{"formula": "Ca2OsH6", "sg": "Fm-3m", "xc": "r2SCAN", "cell volume V (Z = 4) [Å³]": 375.1}
{"formula": "PbSnSeTe", "sg": "P2/m, monoclinic", "xc": "MACE-MPA-0 (machine-learned potential)", "cell volume V (8 atoms) [Å³]": 253.7}
{"formula": "Ba3Al2N4", "sg": "Pnna, orthorhombic", "xc": "HSE06", "unit cell volume (Z = 4) [Å³]": 632.5}
{"formula": "TaWSe4", "sg": "C2/m", "xc": "PBE+D3(BJ)", "cell volume V (Z = 4) [Å³]": 493.1}
{"formula": "RuBr2Cl2", "sg": "Cmmm, orthorhombic", "xc": "r²SCAN+rVV10", "cell volume (10 atoms) [Å³]": 250.3}
{"formula": "Cr2GaC MAX phase", "xc": "HSE06", "volume of the conventional unit cell (Z = 2) [Å³]": 85.33}
{"formula": "K3Cl2Br", "sg": "I4/mmm, tetragonal", "xc": "PBEsol", "conventional cell volume [Å³]": 384.2, "number of atoms in the cell": 12}
{"formula": "HfNbC", "sg": "Pmn21", "xc": "PBEsol", "conventional cell volume (6 atoms) [Å³]": 89.16, "volume per atom [Å³]": 14.86}
{"formula": "HfWO4", "sg": "Cmmm, orthorhombic", "xc": "PBE", "unit cell volume [Å³]": 146.6, "number of formula units Z": 2, "volume per atom [Å³]": 12.22}
{"formula": "Ba2ZrHfO6", "sg": "Fm-3m, cubic", "xc": "PET-MAD-S 1.6 (machine-learned potential)", "cell volume [Å³]": 588.0, "number of formula units Z": 4, "volume per atom [Å³]": 14.70}
{"formula": "Ga3PAsSb", "sg": "P3m1, trigonal", "xc": "r²SCAN+SOC", "unit cell volume [Å³]": 143.1, "number of formula units Z": 1}
{"formula": "Mn2TeO6", "sg": "P-31c", "xc": "PBE", "volume of the conventional unit cell [Å³]": 204.3, "number of formula units Z": 2}